formula, symmetry, system, theory, remark, result
Si0.57H0.43 glass (ρ = 1.769 g/cm³), -, -, r2SCAN+rVV10, a learned potential made the glass, electronic dielectric constant 7.63; static dielectric constant 8.83
PtAlCrO6, P4_2nm, at 600 K, DFT (r2SCAN), -, median free path (heat carriers) 48 nm; median speed (heat carriers) 4.0 km/s; median lifetime (heat carriers) 11 ps